DFT results

## BaCa8P6 in R-3
r2SCAN meta-GGA results
unit cell volume (hexagonal axes, 45 atoms): 1265 Å³

## Nb2NiPtSi4 in P-4m2
PET-OMat-S (machine-learned potential) results
cell volume V: 118.1 Å³
number of atoms in the cell: 8
volume per atom: 14.76 Å³

## ordered ZnS0.2Se0.8 in R3m
PBEsol+D3(BJ) results
unit cell volume (hexagonal axes): 633.7 Å³
number of atoms in the cell: 30

## TiTaAl in P63/mmc
WC results
volume of the unit cell (6 atoms): 98.54 Å³

## Sr2ZrTiO6 in Pm
r2SCAN+rVV10 results
unit-cell volume (10 atoms): 172.8 Å³

## WMoS2Se2 in P-6m2
r2SCAN+D3(BJ)-ATM results
cell volume: 116.6 Å³
number of formula units Z: 1

## C2H6Mg in P21/c
r2SCAN+D3(BJ) results
volume of the conventional unit cell: 299.2 Å³
number of formula units Z: 4

## Ag3Br2I in P-6m2
SevenNet-0 (machine-learned potential) results
volume of the conventional unit cell (Z = 1): 161.7 Å³

## TiNbSiGe in Pmmm
PET-OMAD-S (machine-learned potential) results
conventional cell volume: 124.3 Å³
number of atoms in the cell: 8
volume per atom: 15.54 Å³

## Ca3PbN in Pm-3m
r2SCAN meta-GGA results
conventional cell volume (5 atoms): 118.0 Å³

## In2SeS in R3m
PET-OMat-S+D3(BJ) (machine-learned potential) results
unit-cell volume (hexagonal axes): 333.3 Å³
number of atoms in the cell: 12

## Y7N6F2 in R-3m
r2SCAN+rVV10 results
cell volume (hexagonal axes, Z = 3): 644.4 Å³
volume per atom: 14.32 Å³